Calculated properties

1. AgAlTe1.25S0.75 in #122, random solid solution: r2SCAN+rVV10 mean Ag–Te NN distance 2.78 Å, mean Ag–S NN distance 2.59 Å, mean Al–Te NN distance 2.60 Å, mean Al–S NN distance 2.29 Å
2. CdGe0.5Si0.5P2 in #122, random solid solution: r2SCAN meta-GGA mean Ge–P NN distance 2.33 Å, mean Si–P NN distance 2.26 Å
3. Cr1.5Ta1.5B4 in #71, random solid solution: r2SCAN meta-GGA mean Cr–B NN distance 2.34 Å, mean Ta–B NN distance 2.38 Å
4. LuNb0.35Ta0.65O4 in #15, random solid solution: r2SCAN meta-GGA mean Nb–O NN distance 1.89 Å, mean Ta–O NN distance 1.90 Å
5. B0.923Ga0.077P in F-43m, random alloy: r2SCAN meta-GGA mean B–P NN distance 1.98 Å, mean Ga–P NN distance 2.22 Å
6. Sc0.75Y0.25Al3 in Pm-3m, random alloy: r2SCAN meta-GGA mean Sc–Al NN distance 2.91 Å, mean Y–Al NN distance 2.96 Å
7. V0.5Al1.5O3 in #167, random solid solution: r2SCAN+U mean V–O NN distance 2.01 Å, mean Al–O NN distance 1.93 Å
8. CaV1.5Cr0.5O4 in #14, random solid solution: r2SCAN+U mean V–O NN distance 2.04 Å, mean Cr–O NN distance 2.02 Å